Calculated properties

crystal  space group  functional  first phononic band gap edge ratio from a machine-learned interatomic potential (upper/lower, 1 when there is no gap)  ZPE (MLIP) [meV/atom]  MLIP vibrational entropy S_vib at 298 K [J/(mol K)]  constant-volume heat capacity CV at 298 K (MLIP, harmonic approximation) [J/(mol K)]
SrNiN  Cmcm  PET-OMat, harmonic (on a structure that the potential relaxed and DFT didn't)  1.52  45.8  87.0  64.5